| compound | symmetry | method | result |
|---|---|---|---|
| BaMg2Sb2 | #164 | DFT-r2SCAN | unit cell volume 162.6 Å³; number of formula units Z 1 |
| cubic perovskite CsCaCl3 | Pm-3m | B3LYP | unit cell volume (5 atoms) 166.6 Å³ |
| NHS7 | #62 | r2SCAN+rVV10 | unit cell volume (36 atoms) 774.0 Å³; volume per atom 21.50 Å³ |
| Na2Cr2TaSe6 | #12 | DFT-r2SCAN | unit cell volume (22 atoms) 504.7 Å³ |
| CeSn | #221 | HSE03 | unit cell volume (Z = 1) 60.19 Å³ |
| GeHfO3 | #160 | DFT-PBEsol | unit cell volume (hexagonal axes) 209.2 Å³; number of formula units Z 3 |
| In3GaAs3Bi | #160 | DFT-PBEsol | unit cell volume (hexagonal axes) 696.3 Å³; number of formula units Z 3 |
| Cr | Im-3m | DFT-r2SCAN | unit cell volume 22.41 Å³; number of atoms in the cell 2 |